Computed values

At the derived from AMSET without the carriers' screening of phonons (r2SCAN's bands fitted to HSE06's, with spin-orbit coupling), and from the phonons' Boltzmann equation (r2SCAN+rVV10) level, rhombohedral ordered ZnTe₀.₅Se₀.₅ (space group R3m, no. 160) shows a figure of merit zT at 600 K and optimal hole doping, with κ_l scaled from its 300 K value of 0.081. According to derived from AMSET without the carriers' screening of phonons (r2SCAN's bands fitted to HSE06's, with spin-orbit coupling), and from the phonons' Boltzmann equation (r2SCAN+rVV10), AgMg2GaS4 (space group Pmn21) (temperature: 300) has a figure of merit zT at 600 K and optimal hole doping, with κ_l scaled from its 300 K value of 0.15.